Calculated properties

According to DFT (r2SCAN), CuIrO4 (space group Cmmm) has a 11 component of the elastic stiffness tensor in Voigt notation of 427 GPa, a 12 component of the elastic stiffness tensor in Voigt notation of 67.5 GPa, a 13 component of the elastic stiffness tensor in Voigt notation of 118 GPa, a 22 component of the elastic stiffness tensor in Voigt notation of 323 GPa, a 23 component of the elastic stiffness tensor in Voigt notation of 182 GPa and a 33 component of the elastic stiffness tensor in Voigt notation of 439 GPa.
According to DFT (r2SCAN), monoclinic ScMnY2S6 (space group P21/c) has a 46 component of the elastic stiffness tensor in Voigt notation of 2.5 GPa.
According to r2SCAN+rVV10, monoclinic CrAgSrTe3 (space group P21/m) has a 46 component of the elastic stiffness tensor in Voigt notation of -3.0 GPa.
At the r2SCAN+rVV10 level, orthorhombic La2Te5 (space group Cmcm) shows a 11 component of the elastic stiffness tensor in Voigt notation of 96.4 GPa, a 12 component of the elastic stiffness tensor in Voigt notation of 18.1 GPa, a 13 component of the elastic stiffness tensor in Voigt notation of 56.2 GPa, a 22 component of the elastic stiffness tensor in Voigt notation of 65.2 GPa, a 23 component of the elastic stiffness tensor in Voigt notation of 18.0 GPa and a 33 component of the elastic stiffness tensor in Voigt notation of 96.6 GPa.
At the DFT (r2SCAN) level, tetragonal Ga3RhLa (space group I4mm) shows a 11 component of the elastic stiffness tensor in Voigt notation of 134 GPa, a 12 component of the elastic stiffness tensor in Voigt notation of 52.4 GPa, a 13 component of the elastic stiffness tensor in Voigt notation of 79.6 GPa, a 33 component of the elastic stiffness tensor in Voigt notation of 144 GPa, a 44 component of the elastic stiffness tensor in Voigt notation of 35.5 GPa and a 66 component of the elastic stiffness tensor in Voigt notation of 28.8 GPa.
According to DFT (r2SCAN), triclinic Sr2P4O12·6H2O (space group P-1) has a 44 component of the elastic stiffness tensor in Voigt notation of 21.7 GPa, a 55 component of the elastic stiffness tensor in Voigt notation of 21.4 GPa, a 66 component of the elastic stiffness tensor in Voigt notation of 22.7 GPa, a 14 component of the elastic stiffness tensor in Voigt notation of 1.0 GPa, a 15 component of the elastic stiffness tensor in Voigt notation of -4.5 GPa and a 16 component of the elastic stiffness tensor in Voigt notation of 2.9 GPa.
At the r2SCAN+rVV10 level, InSbSe4 (space group P2/m) shows a 11 component of the elastic stiffness tensor in Voigt notation of 28.7 GPa, a 12 component of the elastic stiffness tensor in Voigt notation of 17.7 GPa, a 13 component of the elastic stiffness tensor in Voigt notation of 15.6 GPa, a 22 component of the elastic stiffness tensor in Voigt notation of 98.8 GPa, a 23 component of the elastic stiffness tensor in Voigt notation of 32.2 GPa and a 33 component of the elastic stiffness tensor in Voigt notation of 102 GPa.
According to DFT (r2SCAN), tetragonal Al2Ni4TiSc (space group P4/mmm) has a 11 component of the elastic stiffness tensor in Voigt notation of 275 GPa, a 12 component of the elastic stiffness tensor in Voigt notation of 81.8 GPa, a 13 component of the elastic stiffness tensor in Voigt notation of 125 GPa, a 33 component of the elastic stiffness tensor in Voigt notation of 221 GPa, a 44 component of the elastic stiffness tensor in Voigt notation of 89.8 GPa and a 66 component of the elastic stiffness tensor in Voigt notation of 50.1 GPa.
At the DFT (r2SCAN) level, monoclinic LaCrO5H (space group P21/c) shows a 46 component of the elastic stiffness tensor in Voigt notation of 13.9 GPa.
At the r2SCAN+rVV10 level, tetragonal Ba4Sb2O (space group I4mm) shows a 11 component of the elastic stiffness tensor in Voigt notation of 70.8 GPa, a 12 component of the elastic stiffness tensor in Voigt notation of 23.0 GPa, a 13 component of the elastic stiffness tensor in Voigt notation of 22.6 GPa, a 33 component of the elastic stiffness tensor in Voigt notation of 56.5 GPa, a 44 component of the elastic stiffness tensor in Voigt notation of 18.3 GPa and a 66 component of the elastic stiffness tensor in Voigt notation of 26.8 GPa.
According to DFT (r2SCAN), monoclinic Sn3Ir2MgCa2 (space group Cm) has a 46 component of the elastic stiffness tensor in Voigt notation of 2.2 GPa.
According to DFT (r2SCAN), BaGa (space group P-1) has a 24 component of the elastic stiffness tensor in Voigt notation of -0.3 GPa, a 25 component of the elastic stiffness tensor in Voigt notation of 0.0 GPa, a 26 component of the elastic stiffness tensor in Voigt notation of 1.7 GPa, a 34 component of the elastic stiffness tensor in Voigt notation of -2.0 GPa, a 35 component of the elastic stiffness tensor in Voigt notation of 0.9 GPa and a 36 component of the elastic stiffness tensor in Voigt notation of 1.3 GPa.
According to DFT (r2SCAN), monoclinic Re2BiO6 (space group C2/c) has a 46 component of the elastic stiffness tensor in Voigt notation of -12.1 GPa.
At the r2SCAN+rVV10 level, PrLuSe3 (space group Cmcm) shows a 44 component of the elastic stiffness tensor in Voigt notation of 23.6 GPa, a 55 component of the elastic stiffness tensor in Voigt notation of 33.4 GPa and a 66 component of the elastic stiffness tensor in Voigt notation of 50.2 GPa.
According to DFT (r2SCAN), monoclinic FeSc2C2 (space group C2/m) has a 11 component of the elastic stiffness tensor in Voigt notation of 244 GPa, a 12 component of the elastic stiffness tensor in Voigt notation of 59.1 GPa, a 13 component of the elastic stiffness tensor in Voigt notation of 55.9 GPa, a 22 component of the elastic stiffness tensor in Voigt notation of 306 GPa, a 23 component of the elastic stiffness tensor in Voigt notation of 54.8 GPa and a 33 component of the elastic stiffness tensor in Voigt notation of 223 GPa.
At the DFT (r2SCAN) level, Ba2PtAuAl4 (space group Amm2) shows a 11 component of the elastic stiffness tensor in Voigt notation of 104 GPa, a 12 component of the elastic stiffness tensor in Voigt notation of 43.0 GPa, a 13 component of the elastic stiffness tensor in Voigt notation of 34.4 GPa, a 22 component of the elastic stiffness tensor in Voigt notation of 138 GPa, a 23 component of the elastic stiffness tensor in Voigt notation of 29.3 GPa and a 33 component of the elastic stiffness tensor in Voigt notation of 80.3 GPa.